{"compound": "SbTeBr", "space_group": "P3m1", "method": "HSE", "calculated band gap [eV]": 1.28}
{"compound": "PbFeO(BO3)", "space_group": "#62", "method": "r²SCAN+D4", "calculated band gap [eV]": 1.55}
{"compound": "FrHPo", "space_group": "#38", "method": "HSE", "calculated band gap [eV]": 0.00}
{"compound": "K2Ni2Mo3O12", "space_group": "#14", "method": "HSE", "calculated band gap [eV]": 4.34}
{"compound": "Sr2CaPd3Si6", "space_group": "C2/m", "method": "vdW-DF3-opt2", "remark": "doubtful: it relaxed to a cell whose proportions differ from the given one's by over 8%", "calculated band gap [eV]": 0.00}
{"compound": "SrInAlTe4", "space_group": "#125", "method": "HSE", "calculated band gap [eV]": 1.46}
{"compound": "CuPt-type InGaP2", "method": "r²SCAN", "calculated band gap [eV]": 1.09, "measured": "band gap = 1.85 eV (CuPt-ordered, 298 K, ordered alloy, smallest gap observed)"}
{"compound": "Sc2GaN3", "space_group": "#139", "system": "external pressure of 6 GPa", "method": "M11", "calculated band gap [eV]": 6.90}